orthorhombic CsCu2I3 (Cmcm, No. 63) | r2SCAN+rVV10 | abs(CQ) for Cu 8.09 MHz | highest ν_NQR(Cu) 4.38 MHz
tetragonal Co4VZn3 (I4/mmm, No. 139) | r²SCAN | abs(CQ) for Co 9.72 MHz | highest ν_NQR(Co) 2.08 MHz
tetragonal Cu4KSe3 (P4/mmm, No. 123) | r²SCAN | abs(CQ) for Cu 17.3 MHz | highest ν_NQR(Cu) 8.67 MHz
tetragonal AuBaSb (I41md, No. 109) | r2SCAN+rVV10 | abs(CQ) for Sb 348 MHz | highest ν_NQR(Sb) 104 MHz
monoclinic CoTi4Zr (C2/m, No. 12) | r²SCAN | abs(CQ) for Co 15.6 MHz | highest ν_NQR(Co) 3.34 MHz
CoRuRh2 (P4/mmm) | r²SCAN | abs(CQ) for Ru 21.3 MHz | highest ν_NQR(Ru) 6.40 MHz | electric field gradient Vzz at Rh 1.70 ×10²¹ V/m² | ηQ(Rh) 0.00
tetragonal Al2CuZr (P4/mmm, No. 123) | r²SCAN | abs(CQ) for Cu 18.2 MHz | highest ν_NQR(Cu) 9.09 MHz | electric field gradient Vzz at Al 2.69 ×10²¹ V/m² | ηQ(Al) 0.03 | abs(CQ) for Al 9.52 MHz | highest ν_NQR(Al) 2.86 MHz
monoclinic Co2NZr6 (P21/c, No. 14) | r²SCAN | abs(CQ) for N 0.422 MHz | highest ν_NQR(N) 0.372 MHz
scheelite-type thulium vanadate | r²SCAN | abs(CQ) for O 1.96 MHz | highest ν_NQR(O) 0.557 MHz
orthorhombic ClO4Sr2V (Pbcm, No. 57) | r²SCAN | abs(CQ) for Cl 5.94 MHz | highest ν_NQR(Cl) 3.01 MHz
orthorhombic BaBrCoO2 (Cmcm, No. 63) | r2SCAN+U | abs(CQ) for Co 147 MHz | highest ν_NQR(Co) 31.4 MHz | electric field gradient Vzz at O -2.83 ×10²¹ V/m² | ηQ(O) 0.85 | abs(CQ) for O 1.75 MHz | highest ν_NQR(O) 0.475 MHz
CuGaAlO4 (P4122) | r2SCAN+U | abs(CQ) for Ga 11.5 MHz | highest ν_NQR(Ga) 6.41 MHz | electric field gradient Vzz at Al 2.17 ×10²¹ V/m² | ηQ(Al) 0.14 | abs(CQ) for Al 7.70 MHz | highest ν_NQR(Al) 2.30 MHz
LaNi4In6 (I-42m) | r²SCAN | abs(CQ) for Ni 7.88 MHz | highest ν_NQR(Ni) 4.37 MHz
orthorhombic AuCaLaSi3 (Fmmm, No. 69) | r²SCAN | abs(CQ) for La 3.62 MHz | highest ν_NQR(La) 0.749 MHz
rhombohedral Ca2LaNi2Pt7 (R-3m, No. 166) | r²SCAN | abs(CQ) for La 42.8 MHz | highest ν_NQR(La) 9.18 MHz | electric field gradient Vzz at Ni 0.79 ×10²¹ V/m² | ηQ(Ni) 0.00 | abs(CQ) for Ni 3.08 MHz | highest ν_NQR(Ni) 1.54 MHz
Ag2BeGeS4 (I-4) | r²SCAN | abs(CQ) for Ge 1.40 MHz | highest ν_NQR(Ge) 0.233 MHz | electric field gradient Vzz at S 13.1 ×10²¹ V/m² | ηQ(S) 0.31 | abs(CQ) for S 22.0 MHz | highest ν_NQR(S) 11.2 MHz